Computed values

crystal	space group	method	result
scandium vanadium ruthenium boride ScV₂Ru₅B₂	Cmmm	DFT-r2SCAN	B 2p orbital occupancy per atom 2.5; centroid of the occupied B 2p PDOS (EF = 0) -4.23 eV
Ba3Pt2Bi3	Cmcm	r2SCAN+rVV10	Bi 6p orbital occupancy per atom 4.0; centroid of the occupied Bi 6p PDOS (EF = 0) -2.39 eV
strontium gadolinium rhodium oxide Sr₃GdRhO₆	R3̄c	DFT-r2SCAN	Gd 5d orbital occupancy per atom 1.3; VBM-referenced center of mass of the occupied Gd 5d partial DOS -3.44 eV; Gd 4f orbital occupancy per atom 7.1; VBM-referenced center of mass of the occupied Gd 4f partial DOS -3.16 eV; Rh 4d orbital occupancy per atom 7.3; VBM-referenced center of mass of the occupied Rh 4d partial DOS -2.46 eV
Ni12GaGe3	P4/mmm	DFT-r2SCAN	Ge 4s orbital occupancy per atom 1.5; centroid of the occupied Ge 4s PDOS (EF = 0) -9.78 eV; Ge 4p orbital occupancy per atom 3.0; centroid of the occupied Ge 4p PDOS (EF = 0) -4.97 eV
scandium magnesium antimonide Sc₄MgSb₅	Immm	r2SCAN+rVV10	Sc 3d orbital occupancy per atom 1.8; centroid of the occupied Sc 3d PDOS (EF = 0) -1.81 eV; Sb 5s orbital occupancy per atom 1.7; centroid of the occupied Sb 5s PDOS (EF = 0) -8.92 eV; Sb 5p orbital occupancy per atom 4.1; centroid of the occupied Sb 5p PDOS (EF = 0) -2.06 eV
cerium plutonium oxide Ce₄Pu₃O₁₂	P1̄	r2SCAN+U	Ce 5d orbital occupancy per atom 1.2; centroid of the occupied Ce 5d PDOS (EF = 0) -4.62 eV; Ce 4f orbital occupancy per atom 1.1; centroid of the occupied Ce 4f PDOS (EF = 0) -0.91 eV; Pu 6d orbital occupancy per atom 1.3; centroid of the occupied Pu 6d PDOS (EF = 0) -4.79 eV
Mg2PtZn6	C2/m	DFT-r2SCAN	Pt 5d orbital occupancy per atom 9.4; centroid of the occupied Pt 5d PDOS (EF = 0) -3.56 eV; Zn 3d orbital occupancy per atom 10; centroid of the occupied Zn 3d PDOS (EF = 0) -7.73 eV
quadruple perovskite TmCu₃Mn₄O₁₂	-	r2SCAN+U	O 2p orbital occupancy per atom 5.0; centroid of the occupied O 2p PDOS (EF = 0) -4.33 eV